Computed values

hexagonal perovskite MgBa3Sb2O9, vacant O site (Va_{O}), 6h site at (0.52, 0.04, 0.25) by hybrid DFT (HSE06) (remark: further charges may be stable) => (2+/0) transition level above the valence band 2.69 eV, (2+/0) transition level below the conduction band 2.13 eV, (0/2-) transition level above the valence band 4.05 eV, (0/2-) transition level below the conduction band 0.77 eV
BaPdS2O8 in #12, H in an interstitial position (H_{i}) by r2SCAN with HSE06 band edges => (1+/0) donor level above the valence band 2.02 eV, (1+/0) donor level below the conduction band 1.30 eV, (0/1-) acceptor level above the valence band 3.17 eV, (0/1-) acceptor level below the conduction band 0.16 eV